Calculations on thallium arsenic selenide (space group R3m, no. 160) with r²SCAN+rVV10 yield an As–Se nearest-neighbor distance of 2.40 angstrom and a Tl–Se nearest-neighbor distance of 3.15 angstrom.
Calculations on a vanadium substitutional on Ge in germanium diselenide (space group Fdd2, no. 43) (at (0.12, 0.14, -0.02) on the 16b Wyckoff position) with r²SCAN+rVV10 with HSE06 band edges yield a transition level ε(+/0) measured from the VBM of 0.56 eV, a transition level ε(+/0) measured down from the CBM of 1.92 eV, a transition level ε(0/-) measured from the VBM of 1.60 eV and a transition level ε(0/-) measured down from the CBM of 0.88 eV.
Calculations on Li₇AuN₂ (space group Cmmm, no. 65) with r²SCAN shifted to the HSE06 gap yield a calculated onset energy in excess of the band gap Eg of 0.03 eV, a lowest photon energy with direct absorption coefficient α_dir ≥ 10 μm⁻¹ of 1.35 eV, a 589 nm absorption coefficient due to k-conserving transitions of 25 per μm and a η_max of an ideal 0.5 μm thick solar cell (direct transitions only) of 5.7 %.
Calculations on ordered ScGa₀.₂Al₀.₈ (space group P4/mmm, no. 123) with DFT-r2SCAN yield a reflectance at a wavelength of 450 nm of 56 %, a reflectance at a wavelength of 550 nm of 60 %, a reflectance at a wavelength of 633 nm of 61 % and a reflectance at a wavelength of 650 nm of 61 %.
Calculations on MgHgTe2 (space group P3m1) (at 4 GPa) with DFT-PBEsol yield a lowest optical phonon frequency at Γ (imaginary shown as negative) of 11.02 cm⁻¹.
Calculations on Sr₄RhAu (space group P4/mmm, no. 123) with DFT-r2SCAN yield a Fermi-level DOS projected onto Sr 4d orbitals (per eV per Sr atom) of 0.18, a Fermi-level DOS projected onto Rh 4d orbitals (per eV per Rh atom) of 0.083 and a Fermi-level DOS projected onto Au 5d orbitals (per eV per Au atom) of 0.008.
Calculations on Tb3CuSiS7 (space group P63) (at 300 K) with DFT-r2SCAN yield a median heat-carrier MFP of 50 nm, a median vg of heat-carrying phonons of 2.4 km/s and a median phonon lifetime (heat-carrying modes) of 17 ps.
Calculations on manganese disilicide (space group P4/mmm, no. 123) (double counting: fixed, bands: pbesol, kelvin: 600) with PBEsol+DMFT at 600 K with a fixed double counting, paramagnetic yield a band gap of the paramagnetic state from DMFT of 0.0 eV, a correlation-induced mass enhancement calculated with DMFT of 1.53, a DMFT Sommerfeld coefficient per mole of formula units of 11.6 mJ/(mol K²), a maximum single-axis long-lived local moment of the paramagnetic phase from DMFT of 0.47 μ_B and a largest DMFT instantaneous local moment m_inst along the spin quantisation axis of 1.83 μ_B.
With DFT-r2SCAN, we obtain for NbCoGe (space group F-43m) (remark: without LO-TO splitting) a highest optical phonon frequency at Γ of 279 cm⁻¹.
Calculations on Zr₃Pd₂Cu (space group P4/mmm, no. 123) with DFT-r2SCAN yield a volume per atom of 18.1 A^3/atom.
Calculations on barium diuranate (space group I4₁/amd, no. 141) with r²SCAN shifted to the HSE06 gap with spin–orbit coupling yield a long-wavelength refractive index of 2.03, an electronic part of the relative permittivity (εel) of 4.13, a n(589 nm) of 2.08, a Δn (long-wavelength limit) of 0.251, a 589 nm birefringence of 0.269 and an Abbe value of 27.
With r²SCAN+rVV10, we obtain for a stannite Cu₂HgSiTe₄(001) slab (terminated by a half-occupied layer of Cu, with 2 Te beneath, from the bulk band edges) an E_vac − E_CBM of 4.25 eV.